Within WC, KTaO₃ (P4mm) is found to have a volume of the conventional unit cell (Z = 1) of 63.59 Å³.

Within r²SCAN, TiNb₂Si₂C₅ (R3m) is found to have a volume of the conventional unit cell (hexagonal axes) of 374.5 Å³, a number of formula units Z of 3 and a volume per atom of 12.48 Å³.

Within r²SCAN, UCo₂Ge₂ (I4/mmm) (remark: doubtful) is found to have a volume of the conventional unit cell of 160.2 Å³ and a number of formula units Z of 2.

LiCaP (P63/mmc) was studied in r²SCAN, where its volume of the conventional unit cell equals 115.4 Å³, its number of formula units Z equals 2 and its volume per atom equals 19.24 Å³.

Within HSE06, La₃Te₂S (C2/m) is found to have a volume of the conventional unit cell (12 atoms) of 367.5 Å³ and a volume per atom of 30.62 Å³.

Within PW91, Ga6P2AsSb3 (Pm) is found to have a volume of the conventional unit cell (12 atoms) of 309.9 Å³ and a volume per atom of 25.83 Å³.

Within optPBE-vdW, HfLi (P4/nmm) is found to have a volume of the conventional unit cell of 84.33 Å³ and a number of atoms in the cell of 4.

Within r²SCAN, KLu₂AuO₄ (P3̄m1) is found to have a volume of the conventional unit cell of 123.2 Å³ and a number of formula units Z of 1.

Within r2SCAN+D3(BJ), rock-salt CdSe is found to have a volume of the conventional unit cell (8 atoms) of 180.9 Å³.

Within r²SCAN, TaMo₃ (R3̄m) is found to have a volume of the conventional unit cell (hexagonal axes, Z = 3) of 194.3 Å³.

Within r²SCAN, Ta₃B₄As₂ (Immm) is found to have a volume of the conventional unit cell of 233.6 Å³ and a number of atoms in the cell of 18.

Within PET-MAD-S 1.6 (machine-learned potential), Mg₆ZnO₇ (R3̄m) is found to have a volume of the conventional unit cell (hexagonal axes, Z = 3) of 392.8 Å³.

Within HISS, Nb₂Se₃ (P2₁/m) is found to have a volume of the conventional unit cell of 200.8 Å³ and a number of atoms in the cell of 10.

Within r2SCANh, SrAl₂Ge₂ (P3̄m1) is found to have a volume of the conventional unit cell of 115.2 Å³, a number of formula units Z of 1 and a volume per atom of 23.04 Å³.

Sr₂Ca₂Mg (I4/mmm) was studied in r²SCAN, where its volume of the conventional unit cell equals 433.6 Å³, its number of atoms in the cell equals 10 and its volume per atom equals 43.36 Å³.

ordered Cd₀.₇₅Zn₀.₂₅S (P4̄m2) was studied in PBE, where its volume of the conventional unit cell (8 atoms) equals 196.0 Å³ and its volume per atom equals 24.50 Å³.

BaCa₂O₃ (P3̄m1) was studied in rigid-ion Morse (force field), where its volume of the conventional unit cell (Z = 1) equals 93.62 Å³.

Bi₂S₂Se (R3̄m) was studied in rev-vdW-DF2, where its volume of the conventional unit cell (hexagonal axes, Z = 3) equals 406.2 Å³.

Zr₂ZnN (Cmcm) was studied in HSE06, where its volume of the conventional unit cell equals 249.9 Å³ and its number of formula units Z equals 4.

CuPdSbS₃ (P2₁2₁2₁) was studied in r²SCAN, where its volume of the conventional unit cell equals 481.7 Å³, its number of atoms in the cell equals 24 and its volume per atom equals 20.07 Å³.

Sc₂Co₂NiCuIn₂ (P4̄m2) was studied in r²SCAN, where its volume of the conventional unit cell (8 atoms) equals 124.0 Å³.

rock-salt NaF was studied in r²SCAN, where its volume of the conventional unit cell (Z = 4) equals 95.53 Å³.

Within HSE06, B3AlP3As (Amm2) is found to have a volume of the conventional unit cell (16 atoms) of 228.6 Å³ and a volume per atom of 14.28 Å³.

CoPtNiSi3 (R3m) was studied in PBEsol, where its volume of the conventional unit cell (hexagonal axes, 18 atoms) equals 241.2 Å³.